Computed values

* YCoGe (space group P63/mmc): r2SCAN meta-GGA (remark: doubtful: it relaxed to a cell whose proportions differ from the given one's by over 8%) unit cell volume 109.2 Å³, number of atoms in the cell 6, volume per atom 18.20 Å³
* GaInN2 (space group P-4m2): DFT (PBEsol) unit cell volume (4 atoms) 53.26 Å³, volume per atom 13.32 Å³
* SnMoNb2 (space group P42/mmc): r2SCAN meta-GGA volume of the unit cell (Z = 2) 142.6 Å³
* W3Ni (space group Fm-3m): DFT (PBE) cell volume V (16 atoms) 240.1 Å³
* Ti2CaSrO6 (space group I-42m): DFT (PBEsol) cell volume 228.3 Å³, number of formula units Z 2
* Nb3Ta2TiN6 (space group P3m1): PET-MAD-S 1.6 (machine-learned potential) volume of the conventional unit cell 128.1 Å³, number of formula units Z 1
* SbOCl (space group P4/nmm): r2SCAN+rVV10 volume of the unit cell (6 atoms) 106.1 Å³
* C17H13ClCuN2O6 (space group P-1): r2SCAN+rVV10 volume of the unit cell 807.2 Å³, number of formula units Z 2, volume per atom 10.09 Å³
* CoGd6Te2 (space group P-62m): r2SCAN+rVV10 unit cell volume (9 atoms) 242.5 Å³, volume per atom 26.95 Å³
* Bi2La (space group I4/mmm): r2SCAN+rVV10 cell volume V (12 atoms) 395.6 Å³
* TiNbO4 (space group Cmmm): MACE-MPA-0 (machine-learned potential) unit cell volume (12 atoms) 138.3 Å³
* BiGaIr2Nb2 (space group I-42d): DFT (PBEsol) cell volume 461.6 Å³, number of formula units Z 4
* Ti2BiNaO6 (space group C2/m): MACE-MPA-0 (machine-learned potential) cell volume V 318.8 Å³, number of formula units Z 2
* ScTe (space group P4/nmm): DFT (PBEsol) conventional cell volume (4 atoms) 96.73 Å³
* CeCu4Al (space group Cmmm): DFT (PBEsol) cell volume V (Z = 2) 182.2 Å³
* GaCd (space group P-6m2): MACE-MPA-0 (machine-learned potential) unit cell volume (2 atoms) 42.96 Å³
* Sr2RuMnO6 (space group I4/m): DFT (PBEsol) (remark: not the ground state) cell volume V 226.8 Å³, number of atoms in the cell 20
* FeNi (space group P2/m): DFT (PBE) unit cell volume (Z = 4) 90.66 Å³
* SnZnBa6O2 (space group Imm2): r2SCAN meta-GGA conventional cell volume 1298 Å³, number of atoms in the cell 40
* Co2Cr4CAs (space group P-3m1): HSE06 hybrid DFT unit-cell volume (Z = 1) 85.90 Å³
* Ni2BaSi (space group Pmmn): r2SCAN meta-GGA unit cell volume (Z = 2) 158.1 Å³
* TiNbRu3Ga (space group Amm2): HSE06 hybrid DFT volume of the conventional unit cell (12 atoms) 173.0 Å³
* ScNb2Mg2 (space group I4/mmm): r2SCAN meta-GGA unit-cell volume (10 atoms) 199.8 Å³, volume per atom 19.98 Å³
* HfScAu8Zn2 (space group P-1): r2SCAN meta-GGA cell volume (12 atoms) 209.4 Å³, volume per atom 17.45 Å³
* NbTa5S8 (space group Pm): MACE-MPA-0 (machine-learned potential) cell volume 270.2 Å³, number of formula units Z 1
* TaScLaKO6 (space group P4mm): DFT (PBEsol) volume of the conventional unit cell (10 atoms) 131.1 Å³, volume per atom 13.11 Å³
* Al2AgCuSe2Te2 (space group P1): DFT (PBEsol) unit-cell volume (8 atoms) 202.6 Å³
* SmCsGeSe4 (space group P212121): B3LYP cell volume 978.0 Å³, number of atoms in the cell 28, volume per atom 34.93 Å³
* half-Heusler MgNiBi (space group F-43m): DFT (PBE) cell volume 247.4 Å³, number of formula units Z 4
* In3AuCa3Ge2 (space group P-62m): r2SCAN meta-GGA cell volume V 211.6 Å³, number of atoms in the cell 9
* ScLiSi (space group F-43m): r2SCAN meta-GGA cell volume V (12 atoms) 246.6 Å³
* HgSnPb2Te4 (space group P4/mmm): PET-MAD-S 1.6 (machine-learned potential) unit-cell volume (8 atoms) 264.1 Å³